r2SCAN+U+rVV10 predicts that triclinic C4H20Cl4CoN2O4 [P-1] has an elastic constant (C45) of 0.9 GPa, an elastic constant (C46) of 1.2 GPa and an elastic constant (C56) of -0.5 GPa.

r2SCAN+U predicts that orthorhombic Al4Ca3CoO10 [Pca21] has an elastic constant (C44) of 60.3 GPa, an elastic constant (C55) of 56.3 GPa and an elastic constant (C66) of 47.5 GPa.

r2SCAN gives triclinic Ba2CrN3 [P-1] an elastic constant (C11) of 116 GPa, an elastic constant (C12) of 48.7 GPa, an elastic constant (C13) of 53.4 GPa, an elastic constant (C22) of 149 GPa, an elastic constant (C23) of 58.5 GPa and an elastic constant (C33) of 157 GPa.

r2SCAN gives rhombohedral PdPt3Sb8 [R-3] an elastic constant (C15) of -0.1 GPa.

r2SCAN predicts that cubic CaF2 [Fm-3m] has an elastic constant (C11) of 172 GPa, an elastic constant (C12) of 48.6 GPa and an elastic constant (C44) of 35.3 GPa. Experiment gives it a C11 of 165 GPa (single crystal, 220 K), a C12 of 44.8 GPa (single crystal) and a C44 of 33.9 GPa (fluorite, single crystal, 298 K).

r2SCAN+U gives monoclinic BaCrO4Sr [P21/m] an elastic constant (C46) of -9.9 GPa.

r2SCAN gives Ag4(SO4)Te [P213] an elastic constant (C11) of 67.2 GPa, an elastic constant (C12) of 32.2 GPa and an elastic constant (C44) of 15.0 GPa.

r2SCAN+rVV10 gives monoclinic AgAuSe3Te [P21/m] an elastic constant (C11) of 37.7 GPa, an elastic constant (C12) of 32.6 GPa, an elastic constant (C13) of 16.1 GPa, an elastic constant (C22) of 63.3 GPa, an elastic constant (C23) of 17.6 GPa and an elastic constant (C33) of 109 GPa.

r2SCAN predicts that triclinic BLaO3 [P-1] has an elastic constant (C44) of 25.3 GPa, an elastic constant (C55) of 34.6 GPa, an elastic constant (C66) of 45.6 GPa, an elastic constant (C14) of -6.5 GPa, an elastic constant (C15) of -30.7 GPa and an elastic constant (C16) of -26.3 GPa.

r2SCAN predicts that Sr4PdPt [I41/amd] has an elastic constant (C11) of 79.2 GPa, an elastic constant (C12) of 10.3 GPa, an elastic constant (C13) of 10.2 GPa, an elastic constant (C33) of 79.6 GPa, an elastic constant (C44) of 5.6 GPa and an elastic constant (C66) of 5.5 GPa.

r2SCAN predicts that rhombohedral F6LaRh [R-3] has an elastic constant (C11) of 27.0 GPa, an elastic constant (C12) of 4.6 GPa, an elastic constant (C13) of 16.2 GPa, an elastic constant (C33) of 49.3 GPa, an elastic constant (C44) of 24.6 GPa and an elastic constant (C14) of -8.4 GPa.

r2SCAN predicts that monoclinic Ag4La3Zn2 [C2/m] has an elastic constant (C11) of 85.3 GPa, an elastic constant (C12) of 56.8 GPa, an elastic constant (C13) of 42.5 GPa, an elastic constant (C22) of 108 GPa, an elastic constant (C23) of 55.2 GPa and an elastic constant (C33) of 79.3 GPa.